DFT results

r²SCAN run on Mg2MnRh3 [Cmmm] finished: net magnetic moment μ = 0.0 μB/atom
HSE06 run on NaTl(SO₄)₂ [C2/m] finished: calculated E_gap = 3.7 eV
r²SCAN run on Sr₂Zn₃Si [Fmmm] (remark: metallic, and in good metals electrons carry most of the heat) finished: B/G = 1.54, P-wave velocity VP = 4.32 km s⁻¹, transverse sound velocity = 2.55 km s⁻¹, average acoustic velocity = 2.83 km s⁻¹, Debye temperature TD = 290 K, lower limit of lattice thermal conductivity = 0.62 W/(m·K)
r2SCAN+rVV10 run on Tl₂CeAg₂Te₄ [C2/m] finished: C46 = 4.9 GPa